Simulation summary

In2GaAlAs4 in Pmm2; PBE; cell volume 211.7 Å³; number of formula units Z 1; volume per atom 26.46 Å³
BaPdGeSi2 in I4mm, no. 107; mBEEF; cell volume 203.0 Å³; number of formula units Z 2; volume per atom 20.30 Å³
Li2WO3(TeO3) in P31c, no. 159; r2SCAN+rVV10; cell volume (20 atoms) 242.6 Å³
Sr2PdPt2 in Immm; r2SCAN; cell volume 231.7 Å³; number of atoms in the cell 10; volume per atom 23.17 Å³
BC8 Ge; PET-OMat-S (machine-learned potential); cell volume 348.8 Å³; number of atoms in the cell 16
SrY2P (strontium yttrium phosphide) in R-3m, no. 166; PBEsol; cell volume (hexagonal axes, 12 atoms) 386.8 Å³; volume per atom 32.23 Å³
Cd3Zn3SeTe5 in P2/m, no. 10; r2SCAN; cell volume (12 atoms) 304.4 Å³
Na7LiSr8Mn8H48 in Cm; r2SCAN; cell volume 1610 Å³; number of formula units Z 2; volume per atom 11.18 Å³
MnSnO3 in R3c; rigid-ion Morse (force field) (remark: not the ground state); cell volume (hexagonal axes) 354.3 Å³; number of atoms in the cell 30
ordered InAs0.4Sb0.6 in R3m, no. 160; r2SCAN+SOC; cell volume (hexagonal axes, 30 atoms) 974.5 Å³
ordered Zn0.25Cd0.75S0.25Te0.75 in Cm, no. 8; Stillinger-Weber (force field); cell volume 479.9 Å³; number of atoms in the cell 16; volume per atom 29.99 Å³
HfO2 in C2/m; r2SCAN+rVV10+SOC; cell volume 258.3 Å³; number of formula units Z 6